Task: estimate the DFT (r2SCAN) result for monoclinic Ti$_{2}$NiS$_{4}$ (C2/m, No. 12).
Answer: nickel 3d occupation number per atom 8.7, occupied Ni 3d band centre relative to E$_{F}$ -2.38 eV, titanium 3d occupation number per atom 2.8, occupied Ti 3d band centre relative to E$_{F}$ -3.31 eV, sulfur 3p occupation number per atom 4.6 and occupied S 3p band centre relative to E$_{F}$ -4.33 eV

Task: estimate the DFT (r2SCAN) result for TmCoGe (Pnma).
Answer: largest sphere-integrated spin magnetic moment (4f moments omitted) 1.17 μ_B and total energy of the lowest non-AM ordering minus that of the lowest AM ordering -4.0 meV per magnetic atom

Task: estimate the r2SCAN+U result for RbMgCrF6 (Imma).
Answer: N$_{v}$ at 300 K 6.5e+20 cm^-3, energy offset ΔE to the next same-spin valence band 0.00 eV and energy distance to the opposite-spin VBM 1.78 eV

Task: estimate the r2SCAN + spin-orbit coupling result for negative charge carriers (e⁻) in monoclinic lithium lanthanum polyphosphate (C2/c, No. 15) (remark: The electrons are so heavy that they may hop rather than move in bands, which the calculation assumes).
Answer: Seebeck coefficient α for a doping density of 1e+18/cm³ at 600 K -868 μV K⁻¹, Seebeck coefficient α for a doping density of 1e+19/cm³ at 600 K -670 μV K⁻¹, Seebeck coefficient α for a doping density of 1e+20/cm³ at 600 K -471 μV K⁻¹ and Seebeck coefficient α for a doping density of 1e+21/cm³ at 600 K -270 μV K⁻¹

Task: estimate the r2SCAN+U result for orthorhombic potassium tetrafluorocuprate(II) (Cmce, No. 64).
Answer: site-resolved magnetic moment (Cu) 0.79 μ_B

Task: estimate the DFT (r2SCAN) result for Fe2IrPd (P4/mmm).
Answer: reflectance dip wavelength 630 nm and dip reflectivity R$_{dip}$ 60 %

Q: What does DFT (r2SCAN) give for cubic GaCuCoNb (F$\bar{4}$3m, No. 216)?
A: The density-of-states mass of conduction electrons is 2.1 m₀, the effective density of states in the conduction band at 300 K is 7.7e+19 cm^-3, the energy difference from the first conduction band to the next with the same spin is 0.61 eV, the m$_{h}$ is 2.0 m₀, the hole density-of-states effective mass is 5.0 m₀ and the N$_{v}$ at 300 K is 2.8e+20 cm^-3.

Q: What does hybrid DFT (HSE06) give for Te on Zr's site in amorphous ZrO2 (mean over sites) (remark: this method failed its lab check; a learned potential made the glass)?
A: The (2+/+) thermodynamic transition level above the valence band edge is 2.68 eV, the (2+/+) thermodynamic transition level below the conduction band edge is 2.53 eV, the (+/0) thermodynamic transition level above the valence band edge is 1.68 eV, the (+/0) thermodynamic transition level below the conduction band edge is 3.53 eV, the (0/-) thermodynamic transition level above the valence band edge is 4.41 eV and the (0/-) thermodynamic transition level below the conduction band edge is 0.80 eV.

Q: What does r2SCAN+rVV10 give for C24H30B2N2O2 (P-1)?
A: The absolute value of eQV_zz/h at the oxygen nucleus is 9.25 MHz, the highest zero-field quadrupole resonance frequency of the O nuclei is 2.66 MHz, the principal component of the electric field gradient at the nitrogen site is -4.10 ×10²¹ V/m², the asymmetry parameter η of the N EFG tensor is 0.42, the absolute value of eQV_zz/h at the nitrogen nucleus is 2.03 MHz and the highest zero-field quadrupole resonance frequency of the N nuclei is 1.73 MHz.

Task: estimate the DFT (r2SCAN) result for BaAgAu2Sn (I-4m2).
Answer: elastic modulus c$_{11}$ 78.8 GPa, elastic modulus c$_{12}$ 57.2 GPa, elastic modulus c$_{13}$ 62.9 GPa, elastic modulus c$_{33}$ 88.7 GPa, elastic modulus c$_{44}$ 21.9 GPa and elastic modulus c$_{66}$ 10.5 GPa

Q: What does hybrid DFT (HSE06) give for the oxygen 1s core state in rhombohedral SnZrO$_{3}$ (R$\bar{3}$, No. 148)?
A: The E$_{B}$ referred to the valence-band maximum (VBM) is 528.54 eV.

Task: estimate the DFT (r2SCAN) result for tetragonal TaPrNaKO$_{5}$ (P4/nmm, No. 129).
Answer: highest polar longitudinal optical phonon frequency 853 cm-1

Q: What does DFT (r2SCAN) give for orthorhombic Zn$_{4}$Pd$_{4}$La$_{3}$ (Immm, No. 71)?
A: The real dielectric function ε$_{1}$(633 nm) is -7.3 and the imaginary part of the dielectric constant at a wavelength of 633 nm is 15.

Task: estimate the r2SCAN+U result for monoclinic Ce$_{2}$Br$_{5}$Cl (Pm, No. 6).
Answer: principal component of the electric field gradient at the chlorine site -5.32 ×10²¹ V/m², asymmetry parameter η of the Cl EFG tensor 0.29, absolute value of eQV_zz/h at the chlorine nucleus 10.5 MHz and highest zero-field quadrupole resonance frequency of the Cl nuclei 5.33 MHz

Q: What does DFT (r2SCAN) give for orthorhombic Sn$_{2}$Co$_{2}$Zr (Pmmn, No. 59)?
A: The bulk modulus B$_{0}$ is 125 GPa.

Task: estimate the r2SCAN+rVV10 result for P6/mmm ScB2(10-11) on Ia-3d Y3Al5O12(110).
Answer: shortest nearest-neighbour distance across the interface 1.51 Å